DFT results

At the r²SCAN+U level, Mn1 O6 Pd1 Sr2 (space group R-3m, no. 166) shows a m_e* (∥ ab) of 2.7 m_e and an electron effective mass along c of 6.8 m_e.

At the r²SCAN+rVV10 level, C16H14NPS2 (space group Pc) shows an electron mass 14° off the [101] direction of 9.0 m_e, an electron effective mass along the b axis of 18 m_e and an electron mass 10° off the [10−1] direction of 23 m_e.